Simulation summary

Q: What does r²SCAN give for tetragonal intermetallic La₂NiCu₃Sn₄ (P4̄m2)?
A: The convex hull distance ΔE_hull is 27 meV/atom, the E_coh is 4.23 eV/atom, the density of states at the Fermi energy is 0.46 per eV per atom, the γ_bare is 11.0 mJ/(mol K²), the density is 7.84 g/cc and the heat of formation with spin-orbit effects included is -0.505 eV/atom.

Task: estimate the r²SCAN result for Ti3GaC (C2/m).
Answer: convex hull distance ΔE_hull 78 meV/atom, E_coh 5.58 eV/atom, density of states at the Fermi energy 0.67 per eV per atom, γ_bare 7.90 mJ/(mol K²) and density 5.27 g/cc

Task: estimate the r²SCAN result for β-TaON (P2₁/c).
Answer: heat capacity at 50 K and constant volume 6.3 J/(mol K), heat capacity at 100 K and constant volume 19.2 J/(mol K), heat capacity at 200 K and constant volume 39.9 J/(mol K), heat capacity at 298 K and constant volume 52.8 J/(mol K), heat capacity at 600 K and constant volume 67.5 J/(mol K) and heat capacity at 1000 K and constant volume 72.0 J/(mol K)

Task: estimate the PBEsol+DMFT result for tetragonal Fe₄CoAs₄ (iron cobalt arsenide) (I4/m).
Answer: Sommerfeld coefficient 28.584 mJ/(mol K²)

Task: estimate the r²SCAN result for tetragonal ZrMnCuSi₂ (zirconium manganese copper silicide) (I4̄m2).
Answer: convex hull distance ΔE_hull 52 meV/atom, E_coh 4.94 eV/atom, density of states at the Fermi energy 0.29 per eV per atom, γ_bare 3.40 mJ/(mol K²) and density 6.03 g/cc

Q: What does r²SCAN give for cubic perovskite CaCsF₃ (Pm3̄m)?
A: The lattice vibrational entropy at 50 K is 20.5 J/(mol K), the lattice vibrational entropy at 100 K is 58.5 J/(mol K), the lattice vibrational entropy at 200 K is 121.0 J/(mol K), the lattice vibrational entropy at 298 K is 164.5 J/(mol K), the lattice vibrational entropy at 600 K is 247.5 J/(mol K) and the lattice vibrational entropy at 1000 K is 310.5 J/(mol K).

Task: estimate the r2SCAN, harmonic, at constant volume result for Sc7HfIr16Al8 (Fm-3m).
Answer: harmonic vibrational heat capacity at 298 K calculated with r2SCAN 726 J/(mol K)

Task: estimate the r²SCAN result for orthorhombic TiNiB (titanium nickel boride) (Cmcm).
Answer: convex hull distance ΔE_hull 68 meV/atom, E_coh 5.89 eV/atom, density of states at the Fermi energy 0.57 per eV per atom, γ_bare 3.99 mJ/(mol K²) and density 6.25 g/cc

Q: What does r²SCAN give for La4AgGa3 (P4/mmm)?
A: The convex hull distance ΔE_hull is 50 meV/atom, the E_coh is 3.92 eV/atom, the density of states at the Fermi energy is 0.69 per eV per atom, the γ_bare is 12.96 mJ/(mol K²) and the density is 6.66 g/cc.

Q: What does r²SCAN give for tetragonal SrCo₂Ge₂ (strontium cobalt germanide) (I4/mmm)?
A: The lattice vibrational entropy at 50 K is 14.5 J/(mol K), the lattice vibrational entropy at 100 K is 53.0 J/(mol K), the lattice vibrational entropy at 200 K is 118.5 J/(mol K), the lattice vibrational entropy at 298 K is 164.0 J/(mol K), the lattice vibrational entropy at 600 K is 248.0 J/(mol K) and the lattice vibrational entropy at 1000 K is 311.0 J/(mol K).

Task: estimate the r²SCAN result for tetragonal ScNi₄P₂ (scandium nickel phosphide) (P4₂/mnm).
Answer: convex hull distance ΔE_hull 0.0 meV/atom, E_coh 5.06 eV/atom, density of states at the Fermi energy 0.68 per eV per atom, γ_bare 11.20 mJ/(mol K²) and density 6.75 g/cc

Q: What does PBEsol+DMFT give for trigonal PtSnMoS₆ (platinum tin molybdenum sulfide) (P3m1)?
A: The Sommerfeld coefficient is 6.939 mJ/(mol K²).